Simulation summary

We ran AM05 on ZrNiAgSi2 in I-4m2 and found that its formation energy is -0.5 eV per atom.

We ran r2SCAN on PdAuCoSn2 in P3m1 and found that its volume is 18 Å³ per atom.

We ran r2SCAN+U on TiP3O9 in Cc and found that its other spins edge below the valence band top is 2.86 eV and its other spins edge above the conduction band bottom is 0.64 eV.

We ran r2SCAN on tungsten digermanide in Pnma and found that its percent change of axes for 1 percent of volume (a) is 0.38, its percent change of axes for 1 percent of volume (b) is 0.36 and its percent change of axes for 1 percent of volume (c) is 0.26.

When a neutral Ga vacancy in La2GaN3 in C2/c (Ga-rich) is calculated with r2SCAN, the formation energy is 4.6 eV.

We ran r2SCAN on ZrFeRhAl in F-43m (calculated at 600 K) and found that its frequency below which heat is carried in 100 nm grains (50%) is 119 cm-1 and its frequency below which heat is carried in 100 nm grains (90%) is 225 cm-1.

When Sr3La3ScTe8 in R-3m is calculated with r2SCAN+rVV10, the absorption of a small sphere in water (400 to 700 nm) is 5.5 μm²/μm³ and the absorption of a small sphere in water (700 to 1350 nm) is 5.5 μm²/μm³.

When TiCuSb in I4/mmm is calculated with r2SCAN, the absorption of a small sphere in water (400 to 700 nm) is 14 μm²/μm³ and the absorption of a small sphere in water (700 to 1350 nm) is 6.1 μm²/μm³.

When ordered CdS0.75Te0.125Se0.125 in Pm (in the unit cell of Hg8S6TeSe) is calculated with MACE-MPA-0 (machine-learned potential) (remark: without LO-TO splitting), the highest zone-center phonon is 252 cm⁻¹.

When BaAu2As2 in C2/m is calculated with HSE06, the calculated band gap is 0.0 eV.

We ran HSE06 on Cd3BeS4 in I-42m and found that its volume is 22 Å³ per atom.

When holes in Sb2SeS2 in R-3m is calculated with HSE06 with spin–orbit coupling, the Seebeck coefficient at 900 K (doping 1e+18 per cm³) is 208 μV/K, the Seebeck coefficient at 900 K (doping 1e+19 per cm³) is 527 μV/K, the Seebeck coefficient at 900 K (doping 1e+20 per cm³) is 347 μV/K and the Seebeck coefficient at 900 K (doping 1e+21 per cm³) is 160 μV/K.

When BaTbAgTe3 in Cmcm is calculated with r2SCAN+rVV10 and r2SCAN, the electron Frohlich coupling is 1.38, the electron polaron binding is 24 meV, the electron polaron mass is 0.73 m_e, the hole Frohlich coupling is 1.10, the hole polaron binding is 19 meV and the hole polaron mass is 0.42 m_e.

When LaCoSn3 in Cmmm is calculated with r2SCAN, the states at Fermi level with spin-orbit coupling is 0.51 per eV per atom.

When CaPd2AgZn2 in P-3m1 is calculated with BEEF-vdW, the density of states within about 0.2 eV of the Fermi level is 0.401 states/eV per atom, the shear modulus (Hill average) is 23.89 GPa, the Young's modulus (Hill average) is 63.25 GPa, the elastic constant C11 is 120.6 GPa, the elastic constant C12 is 65.62 GPa and the elastic constant C13 is 38.05 GPa.

When Mg3Ga2Al in Ibam is calculated with r2SCAN, the quadrupole coupling size (Al) is 1.93 MHz and the highest NQR line (Al) is 0.549 MHz.

When an O-on-F antisite in tetragonal lanthanum oxyfluoride is calculated with r2SCAN with HSE06 band edges (remark: further charges may be stable), the transition level above valence band (0/-1) is 1.40 eV and the transition level below conduction band (0/-1) is 4.96 eV.

When KNiPS4 in P4_2/mnm is calculated with r2SCAN and r2SCAN+rVV10, the electronic permittivity is 4.20, the ionic permittivity is 1.52, the refractive index is 2.05, the birefringence is 0.334, the reflectance below the gap is 0.119 and the electronic polarisability is 22.1 Å³ per formula unit.

When PdSe (100) covered by TaAs2 (20-1) is calculated with r2SCAN+rVV10 with HSE06 band edges (remark: this method failed a lab check: a barrier's change between two metals on one substrate), the electron barrier is 0.19 eV and the hole barrier is 0.72 eV.

When V4AgAuS8 in Cm (at 4.5 GPa) is calculated with SevenNet-0 (machine-learned potential), the volume is 18 Å³ per atom.

We ran M06-SX on ordered Ga0.625Al0.375Te0.375Se0.625 in P3m1 and found that its calculated band gap is 1.2 eV.

We ran PET-OMat-S (machine-learned potential) on Zr8In4Cd3Ga in I4/mmm and found that its lowest optical phonon at the zone centre (negative if imaginary) is 84.40 cm⁻¹.

We ran r2SCAN on Li2NbVTe4 in P-6m2 (remark: without LO-TO splitting) and found that its highest zone-center phonon is 339 cm⁻¹.

We ran r2SCAN with HSE06 band edges on a Si-on-Mg antisite in MgSiAsP in I2_12_12_1 and found that its unpaired electrons (charge +2) is 0.00, its unpaired electrons (charge +1) is 1 and its unpaired electrons (charge 0) is 0.00.

When LaRuZn in P-62m is calculated with r2SCAN, the formation energy is -0.3 eV per atom.

When GaSCl in P3c1 is calculated with r2SCAN+D4, the barrier to sliding is 0.17 meV/Å².

When Li4CrPaO6 in C2 is calculated with r2SCAN+U, the distance to the next valence band of its spin is 0.04 eV.

We ran r2SCAN on CsNaTiF6 in Pbcm and found that its elastic constant (C44) is 12.2 GPa, its elastic constant (C55) is 12.0 GPa and its elastic constant (C66) is 10.4 GPa.

We ran r2SCAN on CeGdPt6 in P4/mmm and found that its mean Bader charge (Ce) is 1.63 e, its mean Bader charge (Gd) is 1.66 e and its mean Bader charge (Pt) is -0.55 e.

When Sc2Hf2Sn2C in I4/mmm is calculated with r2SCAN, the magnetic moment is 0.1 μB per atom.

When Y2Cu3ZnAl4 in P-4m2 is calculated with r2SCAN, the colour CIELAB (L*) is 70, the colour CIELAB (a*) is 3, the colour CIELAB (b*) is -7 and the colour CIELAB (C*) is 7.

We ran HSE06 with spin–orbit coupling on holes in SrPdPt2O6 in Cmmm and found that its Seebeck coefficient at 300 K (doping 1e+18 per cm³) is 698 μV/K, its Seebeck coefficient at 300 K (doping 1e+19 per cm³) is 500 μV/K, its Seebeck coefficient at 300 K (doping 1e+20 per cm³) is 303 μV/K and its Seebeck coefficient at 300 K (doping 1e+21 per cm³) is 114 μV/K.